Calculated properties

1. Sc$_{2}$TeSe$_{2}$ in No. 71: r²SCAN+rVV10 and r²SCAN conduction-band Fröhlich electron–phonon coupling constant 0.804, E$_{b}$ (electron polaron) 27 meV, electron polaron mass 0.61 m0, hole polaron coupling constant (Froehlich alpha) 0.587, hole-polaron binding energy E$_{b}$ 20 meV, hole polaron effective mass 0.28 m0